First-principles data

At the hybrid DFT (HSE06) level, a (110)-oriented surface of tetragonal CoPtCu (I4mm, No. 107) (11.3-Å-thick slab) (remark: doubtful: it includes the strain energy of another functional's geometry) shows a surface formation energy of 1.75 J/m².
At the DFT (PBEsol) level, monoclinic Fe₃CoMn₂ (C2/m, No. 12) (+0.8% isotropic strain within the (001) plane) (remark: doubtful) shows a DOS near EF (about ±0.2 eV) of 1.246 states/eV per atom, a spin polarization near EF of 1.80 %, a largest local magnetic moment (spin contribution) of 1.609 Bohr magnetons, a total energy per atom referenced to zero strain of 1.456 meV atom⁻¹ and a mean in-plane stress (negative in compression) of 2.949 GPa.
At the DFT (r2SCAN) level, tetragonal KNaAmNbO₅ (P4/nmm, No. 129) shows a ΔE to next VB (same spin) of 0.00 eV.
At the DFT (r2SCAN) level, Zr2RhGa (P21/m) shows an average volume per atom of 18.9 Å³ per atom.
According to DFT (r2SCAN), tetragonal BaScMgPt₂ (I4̄m2, No. 119) has a density of states at the Fermi level with spin-orbit coupling of 0.46 per eV per atom.
According to DFT (r2SCAN), monoclinic BiSc₄Te₂Se (P2/m, No. 10) has a mean Bader charge on bismuth atoms of -1.63 e, a mean Bader charge on scandium atoms of 1.54 e, a mean Bader charge on tellurium atoms of -1.42 e and a mean Bader charge on selenium atoms of -1.69 e.
At the DFT (r2SCAN) level, orthorhombic La₃P₂O (Pnma, No. 62) shows a formation energy per atom of -2.19 eV/atom.
At the hybrid DFT (HSE06) level, an In vacancy defect (Vac(In)) in trigonal Ag₂ScInO₄ (P3̄m1, No. 164) shows a triple acceptor level (2−/3−) above Ev of 1.23 eV and a triple acceptor level (2−/3−) below Ec of 0.94 eV.
At the hybrid DFT (HSE06) level, interstitial Ag diffusion in monoclinic ZrO₂ (charge state +2, unpaired electrons: 1) shows an energy barrier for three-dimensional migration of 2.62 eV.
At the r²SCAN+DMFT at 600 K with a fixed double counting, paramagnetic level, tetragonal Li₄Fe₃CoAs₄ (P4̄2m, No. 111) shows a PM-state E_gap (DMFT) of 0.0 eV, a largest unscreened (instantaneous) local moment along one axis within DMFT of 2.25 Bohr magnetons and a maximum persistent local moment μ_loc (one Cartesian component, paramagnetic DMFT) of 1.30 Bohr magnetons.
At the r²SCAN+rVV10 with HSE06 band edges level, Cl on S's site in CsSCN (Pnma) shows a 0–0 transition energy for electron capture starting from charge state +1 of 3.57 eV and a classical NMP barrier (e⁻ capture, initial charge state +1) of 0.04 eV.
According to r²SCAN + SOC, CB electrons in orthorhombic NbO₂F (Ima2, No. 46) has a S at carrier concentration 1e+18 cm⁻³ and T = 300 K of -601 μV/K, a S at carrier concentration 1e+19 cm⁻³ and T = 300 K of -403 μV/K, a S at carrier concentration 1e+20 cm⁻³ and T = 300 K of -206 μV/K and a S at carrier concentration 1e+21 cm⁻³ and T = 300 K of -42 μV/K.